DFT results

r2SCAN gives orthorhombic LiNiNp2S5 in Cmc2_1 an E_hull of 59 meV per atom, an E_coh per atom of 4.86 eV/atom, a total DOS at the Fermi energy of 0.44 per eV per atom, a Sommerfeld parameter γ from the bare DOS at E_F of 9.27 mJ/(mol K²), a mass density of 6.70 g/cm³ and a formation enthalpy with spin-orbit coupling of -1.527 eV/atom.
r2SCAN predicts that hexagonal YbPdIn in P-62m has an E_hull of 0.0 meV per atom, an E_coh per atom of 3.67 eV/atom, a total DOS at the Fermi energy of 0.94 per eV per atom, a Sommerfeld parameter γ from the bare DOS at E_F of 6.63 mJ/(mol K²), a mass density of 10.01 g/cm³ and a formation enthalpy with spin-orbit coupling of -0.841 eV/atom.
r2SCAN predicts that tetragonal Cu5Au2Ge in I4/mmm has an E_hull of 39 meV per atom, an E_coh per atom of 3.77 eV/atom, a total DOS at the Fermi energy of 0.29 per eV per atom, a Sommerfeld parameter γ from the bare DOS at E_F of 5.36 mJ/(mol K²), a mass density of 12.08 g/cm³ and a formation enthalpy with spin-orbit coupling of -0.003 eV/atom.
r2SCAN predicts that tetragonal Sc2Cu2In in P4/mbm has an E_hull of 0.0 meV per atom, an E_coh per atom of 4.07 eV/atom, a total DOS at the Fermi energy of 0.69 per eV per atom, a Sommerfeld parameter γ from the bare DOS at E_F of 8.10 mJ/(mol K²) and a mass density of 6.16 g/cm³.
PBEsol+DMFT predicts that Ni2ZnGe in Fm-3m has an electronic specific-heat coefficient γ of 4.744 mJ/(mol K²).
PBEsol+DMFT predicts that cubic Ta3Fe in Pm-3n has an electronic specific-heat coefficient γ of 8.636 mJ/(mol K²).
r2SCAN predicts that tetragonal Ti2VMo5 in I4/mmm has an E_hull of 69 meV per atom, an E_coh per atom of 5.35 eV/atom, a total DOS at the Fermi energy of 1.09 per eV per atom, a Sommerfeld parameter γ from the bare DOS at E_F of 20.56 mJ/(mol K²) and a mass density of 8.52 g/cm³.
r2SCAN predicts that TiMnGaC in P-3m1 has an E_hull of 105 meV per atom, an E_coh per atom of 5.09 eV/atom, a total DOS at the Fermi energy of 0.26 per eV per atom, a Sommerfeld parameter γ from the bare DOS at E_F of 2.44 mJ/(mol K²) and a mass density of 6.11 g/cm³.
r2SCAN predicts that Fe9Co7 in Pm-3m has an E_hull of 0.0 meV per atom, an E_coh per atom of 4.90 eV/atom, a total DOS at the Fermi energy of 0.21 per eV per atom, a Sommerfeld parameter γ from the bare DOS at E_F of 8.0 mJ/(mol K²) and a mass density of 8.30 g/cm³.
r²SCAN, harmonic predicts that rhombohedral Ti2Al4C5 in R-3m has a r2SCAN first phonon gap ω_top/ω_bottom (no gap = 1) of 1, a DFT-r2SCAN zero point energy of 84.6 meV per atom and a harmonic vibrational entropy at 298 K from r2SCAN of 148 J/(mol K).
PBEsol+DMFT predicts that monoclinic Co3Pt3Cu in Cm (+6.75% shear strain between [001] and [010]) has an electronic specific-heat coefficient γ of 125.72 mJ/(mol K²).
r2SCAN predicts that CaPtSbO6 in P-31c has a constant-volume heat capacity at 50 K of 25.2 J/(mol K), a constant-volume heat capacity at 100 K of 68.4 J/(mol K), a constant-volume heat capacity at 200 K of 132.3 J/(mol K), a constant-volume heat capacity at 298 K of 169.2 J/(mol K), a constant-volume heat capacity at 600 K of 207.9 J/(mol K) and a constant-volume heat capacity at 1000 K of 217.8 J/(mol K).
r2SCAN gives monoclinic CaIrZn in C2/m an E_hull of 58 meV per atom, an E_coh per atom of 4.01 eV/atom, a total DOS at the Fermi energy of 0.20 per eV per atom, a Sommerfeld parameter γ from the bare DOS at E_F of 1.41 mJ/(mol K²), a mass density of 8.01 g/cm³ and a formation enthalpy with spin-orbit coupling of -0.431 eV/atom.
r2SCAN gives rhombohedral Ba2AlRuO6 in R-3m a lattice vibrational entropy at 50 K of 15 J/(mol K), a lattice vibrational entropy at 100 K of 55 J/(mol K), a lattice vibrational entropy at 200 K of 138 J/(mol K), a lattice vibrational entropy at 298 K of 209 J/(mol K), a lattice vibrational entropy at 600 K of 361 J/(mol K) and a lattice vibrational entropy at 1000 K of 483 J/(mol K).
r2SCAN predicts that monoclinic Co3Ni4Pt2 in C2/m has an E_hull of 34 meV per atom, an E_coh per atom of 4.97 eV/atom, a total DOS at the Fermi energy of 0.86 per eV per atom, a Sommerfeld parameter γ from the bare DOS at E_F of 18.36 mJ/(mol K²), a mass density of 12.51 g/cm³ and a formation enthalpy with spin-orbit coupling of -0.062 eV/atom.
PBEsol+DMFT gives FeAl6Ge2 in P-62m an electronic specific-heat coefficient γ of 6.588 mJ/(mol K²).